Computed values

AgTe₂Se₃ [I4/mmm] was studied in r2SCAN+rVV10, where its geometric thickness of one layer (without vdW radii) equals 5.57 Å, its layer strain upon isolation from the bulk equals 0.4 %, its bulk layer spacing d equals 9.13 Å and its shortest interlayer contact equals 3.66 Å.
Within DFT (r2SCAN), AuIn₃O₆ [P-1] is found to have an average volume per atom of 12.4 Å3/atom.
Within vdW-DF3-opt2, MgNa₂SnS₄ [I-4] (remark: doubtful: it relaxed to a cell whose proportions differ from the given one's by over 8%) is found to have an E_form of -1.09 eV per atom.
Within DFT (r2SCAN), Ba2MgAu3Ga4 [P-4m2] is found to have a hyperbolic bandwidth of 0.00 eV and an avg. Im ε_inter for λ from 800 to 2500 nm of 28.
Fe₅Co₄ [I4/mmm] was studied in PBEsol+DMFT at 600 K with a fixed double counting, where its magnetic-ion contribution to the states at the poorer edge of the DMFT gap (0 if there is no gap or a wide band sets it) equals 0.00 %.
Within HSE06+SOC, conduction electrons in Li₂UMo₂O₁₀ [P-1] (remark: The electrons are so heavy that they may hop rather than move in bands, which the calculation assumes) is found to have a thermoelectric power (TEP) at 300 K with doping of 1e+18 per cubic centimetre of -748 uV/K, a thermoelectric power (TEP) at 300 K with doping of 1e+19 per cubic centimetre of -549 uV/K, a thermoelectric power (TEP) at 300 K with doping of 1e+20 per cubic centimetre of -350 uV/K and a thermoelectric power (TEP) at 300 K with doping of 1e+21 per cubic centimetre of -142 uV/K.
Within DFT (r2SCAN), MgHg2TeSSe [P21] is found to have a CBM effective mass of 0.09 m0.
Holes in Zn2P2S6 [C2/m] was studied in r2SCAN+SOC, where its thermoelectric power (TEP) at 300 K with doping of 1e+18 per cubic centimetre equals 566 uV/K, its thermoelectric power (TEP) at 300 K with doping of 1e+19 per cubic centimetre equals 369 uV/K, its thermoelectric power (TEP) at 300 K with doping of 1e+20 per cubic centimetre equals 186 uV/K and its thermoelectric power (TEP) at 300 K with doping of 1e+21 per cubic centimetre equals 54 uV/K.
KLaO₂ [R-3m] (at 300 kelvin) was studied in DFT (r2SCAN), where its κ_L,a equals 5.8 W/m-K, its lattice thermal conductivity κ_l in the b direction equals 5.8 W/m-K and its κ_lat (c axis) equals 2.5 W/m-K.
Within r2SCAN+rVV10, Rb2NaBAs2 [C2/m] is found to have a CBM effective mass of 0.60 m0.
Tl₂CeAg₂Te₄ [C2/m] was studied in r2SCAN+rVV10, where its E_form equals -0.67 eV per atom.
Within hybrid DFT (HSE06), Pm₂TbIn₃Te₆ [C2/m] (remark: 4f levels left out) is found to have a calculated minimum direct band gap of 1.07 eV.
CoNiPt₁₄ [Amm2] was studied in DFT (r2SCAN), where its Co local moment equals 2.36 Bohr magnetons and its Ni local moment equals 1.16 Bohr magnetons.
Within HSE12, Re3Se2Te4 [P-6m2] is found to have a maximum spin magnetic moment on a single atom of 1.162 Bohr magnetons.
cubic Nb(110) on a trigonal Te(10-10) substrate was studied in r2SCAN+rVV10, where its shortest distance across the interface equals 2.67 Å and its interface dipole Δ equals -0.0298 eV.
CaBiPO₆ [P312] was studied in DFT (r2SCAN), where its compression modulus equals 117 GPa.